{"compound": "PdFe₃Hf₄", "space_group": "Pmmm", "method": "r²SCAN", "Vzz at the Pd nucleus [×10²¹ V/m²]": 5.66, "EFG asymmetry parameter η at the Pd site": 0.13, "abs(CQ) for Pd [MHz]": 90.3, "highest-frequency Pd NQR line [MHz]": 27.0}
{"compound": "C₁₆H₂₈Mg₃N₂O₂₄", "space_group": "P-1", "method": "r2SCAN+rVV10", "Vzz at the N nucleus [×10²¹ V/m²]": -9.01, "EFG asymmetry parameter η at the N site": 0.32, "abs(CQ) for N [MHz]": 4.45, "highest-frequency N NQR line [MHz]": 3.69}
{"compound": "CrSiPO", "space_group": "P4/nmm", "method": "r²SCAN", "Vzz at the P nucleus [×10²¹ V/m²]": -4.83, "EFG asymmetry parameter η at the P site": 0.12, "Vzz at the O nucleus [×10²¹ V/m²]": -4.87, "EFG asymmetry parameter η at the O site": 0.05, "abs(CQ) for O [MHz]": 3.01, "highest-frequency O NQR line [MHz]": 0.904}
{"compound": "Cu₄Pd₅W", "space_group": "P4/mmm", "method": "r²SCAN", "Vzz at the W nucleus [×10²¹ V/m²]": 3.70, "EFG asymmetry parameter η at the W site": 0.00}
{"compound": "Cu₂EuSi₂", "space_group": "I4/mmm", "method": "r²SCAN", "Vzz at the Eu nucleus [×10²¹ V/m²]": 2.60, "EFG asymmetry parameter η at the Eu site": 0.07, "abs(CQ) for Eu [MHz]": 56.8, "highest-frequency Eu NQR line [MHz]": 17.0, "Vzz at the Cu nucleus [×10²¹ V/m²]": -1.00, "EFG asymmetry parameter η at the Cu site": 0.08}
{"compound": "GaFeGe", "space_group": "Fddd", "method": "r²SCAN", "Vzz at the Ge nucleus [×10²¹ V/m²]": -9.96, "EFG asymmetry parameter η at the Ge site": 0.02, "abs(CQ) for Ge [MHz]": 47.2, "highest-frequency Ge NQR line [MHz]": 7.86}
{"compound": "CuCeBaSe₃", "space_group": "Cmcm", "method": "r2SCAN+rVV10", "Vzz at the Ba nucleus [×10²¹ V/m²]": 2.93, "EFG asymmetry parameter η at the Ba site": 0.80, "abs(CQ) for Ba [MHz]": 16.7, "highest-frequency Ba NQR line [MHz]": 9.20, "Vzz at the Cu nucleus [×10²¹ V/m²]": -1.49, "EFG asymmetry parameter η at the Cu site": 0.24}
{"compound": "CeBa₄S₆", "space_group": "R-3c", "method": "r2SCAN+rVV10", "Vzz at the Ce nucleus [×10²¹ V/m²]": -1.03, "EFG asymmetry parameter η at the Ce site": 0.00, "Vzz at the S nucleus [×10²¹ V/m²]": 1.27, "EFG asymmetry parameter η at the S site": 0.66, "abs(CQ) for S [MHz]": 2.12, "highest-frequency S NQR line [MHz]": 1.14}
{"compound": "TlSrLaBr6", "space_group": "P-31c", "method": "r2SCAN+rVV10", "Vzz at the La nucleus [×10²¹ V/m²]": 1.64, "EFG asymmetry parameter η at the La site": 0.00, "abs(CQ) for La [MHz]": 8.17, "highest-frequency La NQR line [MHz]": 1.75, "Vzz at the Br nucleus [×10²¹ V/m²]": -6.98, "EFG asymmetry parameter η at the Br site": 0.57}
{"compound": "YbPdGa2", "space_group": "Cmcm", "method": "r²SCAN", "Vzz at the Pd nucleus [×10²¹ V/m²]": -5.70, "EFG asymmetry parameter η at the Pd site": 0.58, "abs(CQ) for Pd [MHz]": 91.0, "highest-frequency Pd NQR line [MHz]": 25.8, "Vzz at the Ga nucleus [×10²¹ V/m²]": 4.35, "EFG asymmetry parameter η at the Ga site": 0.44}
{"compound": "CdCaCs₂Br₆", "space_group": "P-3m1", "method": "r2SCAN+rVV10", "Vzz at the Cs nucleus [×10²¹ V/m²]": 2.70, "EFG asymmetry parameter η at the Cs site": 0.00, "abs(CQ) for Cs [MHz]": 0.224, "highest-frequency Cs NQR line [MHz]": 0.048, "Vzz at the Ca nucleus [×10²¹ V/m²]": -0.41, "EFG asymmetry parameter η at the Ca site": 0.00}
{"compound": "Al₃Mn₃V₂", "space_group": "Immm", "method": "r²SCAN", "Vzz at the V nucleus [×10²¹ V/m²]": 1.21, "EFG asymmetry parameter η at the V site": 0.89, "abs(CQ) for V [MHz]": 1.52, "highest-frequency V NQR line [MHz]": 0.298}
{"compound": "ErPN2", "space_group": "P21/m", "method": "r²SCAN", "Vzz at the P nucleus [×10²¹ V/m²]": 3.02, "EFG asymmetry parameter η at the P site": 0.93}
{"compound": "ordered Mg₀.₂₅Zn₀.₇₅Rh", "space_group": "R-3m", "method": "r²SCAN", "Vzz at the Mg nucleus [×10²¹ V/m²]": 0.08, "EFG asymmetry parameter η at the Mg site": 0.00, "abs(CQ) for Mg [MHz]": 0.362, "highest-frequency Mg NQR line [MHz]": 0.108}
{"compound": "Cu₃LaTl₂F₁₂", "space_group": "P-1", "method": "r2SCAN+U", "Vzz at the Tl nucleus [×10²¹ V/m²]": -7.30, "EFG asymmetry parameter η at the Tl site": 0.03, "Vzz at the La nucleus [×10²¹ V/m²]": 8.72, "EFG asymmetry parameter η at the La site": 0.95, "abs(CQ) for La [MHz]": 43.4, "highest-frequency La NQR line [MHz]": 8.39}
{"compound": "RbZn₂HP₂O₈", "space_group": "P-1", "method": "r²SCAN", "Vzz at the Rb nucleus [×10²¹ V/m²]": -3.78, "EFG asymmetry parameter η at the Rb site": 0.98, "abs(CQ) for Rb [MHz]": 12.2, "highest-frequency Rb NQR line [MHz]": 7.01, "Vzz at the H nucleus [×10²¹ V/m²]": 2.67, "EFG asymmetry parameter η at the H site": 0.12}